DFT results

DFT-HSE06 predicts that tetragonal Zr₈Ru₃Zn (P4/mmm, No. 123) has a cell volume (Z = 1) of 232.4 Å³. r2SCAN-L predicts that tetragonal ZrSiS (P4/nmm, No. 129) has a cell volume of 102.5 Å³ and a number of atoms in the cell of 6. GFN1-xTB (tight binding) gives B20 CoSi (P213) a cell volume of 91.88 Å³, a number of atoms in the cell of 8 and a volume per atom of 11.48 Å³. DFT (LDA) predicts that AgCuZnSiS4 (I-4) has a cell volume of 293.5 Å³, a number of atoms in the cell of 16 and a volume per atom of 18.34 Å³. DFT-PBE predicts that orthorhombic MgTiN₂ (Pnma, No. 62) has a cell volume of 186.4 Å³, a number of formula units Z of 4 and a volume per atom of 11.65 Å³. DFT-PBE predicts that zinc-blende GaSb (F-43m) has a cell volume of 239.0 Å³ and a number of atoms in the cell of 8. DFT-r2SCAN predicts that Ba2RhVO6 (Fm-3m) has a cell volume (Z = 4) of 497.0 Å³. DFT-r2SCAN gives InAl5NAs5 (P3m1) a cell volume (12 atoms) of 258.9 Å³ and a volume per atom of 21.58 Å³. r2SCAN+rVV10 predicts that tetragonal RbSrAs (P4/nmm, No. 129) has a cell volume of 232.8 Å³, a number of formula units Z of 2 and a volume per atom of 38.80 Å³. DFT-HSE06 predicts that triclinic Sn₂SiGe₃Se₁₂ (P1, No. 1) has a cell volume of 528.3 Å³ and a number of formula units Z of 1. MACE-MPA-0 (machine-learned potential) gives tetragonal ScCu₂O₄ (I4₁/a, No. 88) a cell volume of 285.0 Å³ and a number of formula units Z of 4. r2SCAN+D3(BJ) predicts that ZrNiBi (Cmcm) has a cell volume (12 atoms) of 261.5 Å³ and a volume per atom of 21.79 Å³. SevenNet-0 (machine-learned potential) gives Y2Si2O7 (P21/m) a cell volume (22 atoms) of 292.5 Å³. r2SCAN+rVV10 gives tetragonal Tl₃MgCl₅ (I4/mcm, No. 140) a cell volume of 997.9 Å³ and a number of formula units Z of 4. DFT-r2SCAN gives orthorhombic KTl (Cmce, No. 64) a cell volume of 1924 Å³ and a number of atoms in the cell of 48. DFT-r2SCAN gives rhombohedral Ba₃La₃YO₉ (R3, No. 146) a cell volume (hexagonal axes) of 918.2 Å³ and a number of atoms in the cell of 48. DFT-r2SCAN gives orthorhombic TaB (Cmcm, No. 63) a cell volume (8 atoms) of 89.76 Å³. DFT-r2SCAN predicts that tetragonal ordered W₀.₅Mo₀.₅Ru (P4/mmm, No. 123) has a cell volume (4 atoms) of 58.82 Å³. PET-OMat-S (machine-learned potential) predicts that monoclinic ordered Ba₀.₇₅Ca₀.₂₅ZnGe (C2/m, No. 12) has a cell volume (24 atoms) of 648.1 Å³. DFT-PBEsol predicts that half-Heusler HoPtBi has a cell volume (Z = 4) of 294.8 Å³. DFT (LDA) gives cubic NbTi (Pm-3m, No. 221) a cell volume of 32.80 Å³ and a number of formula units Z of 1. DFT-HSE06 gives trigonal Mn₉Si₂Ge (P-3m1, No. 164) (remark: doubtful) a cell volume (12 atoms) of 196.4 Å³. MACE-MPA-0 (machine-learned potential) predicts that cubic TiCoNiGa (F-43m, No. 216) has a cell volume of 200.7 Å³ and a number of formula units Z of 4. TM predicts that trigonal AgB (P-3m1, No. 164) has a cell volume (Z = 2) of 49.57 Å³ and a volume per atom of 12.39 Å³.